## Ti3TaN4 [Pm-3m]
r2SCAN, harmonic, at constant volume results
constant-volume heat capacity at 298 K (r2SCAN, harmonic approximation): 151.2 J/(mol K)

## a-ZnGaZrInOx (Zn:Ga:Zr:In = 49:25:20:6)
r2SCAN+rVV10 results
remark: a learned potential made the glass
vibrational entropy at 300 K: 2.60 k_B per atom
E_ZPE: 63.4 meV/atom

## Sc6RuAl3 [P21/m]
DFT-r2SCAN results
hull distance: 33 meV/atom
E_coh: 4.57 eV per atom
total DOS at the Fermi energy: 0.57 per eV per atom
Sommerfeld parameter γ from the bare DOS at EF: 13.4 mJ/(mol K²)
mass density: 3.79 g/cm3

## tetragonal Co2GaTi3 [#123]
DFT-r2SCAN results
hull distance: 39 meV/atom
E_coh: 4.81 eV per atom
total DOS at the Fermi energy: 0.57 per eV per atom
Sommerfeld parameter γ from the bare DOS at EF: 8.10 mJ/(mol K²)
mass density: 6.49 g/cm3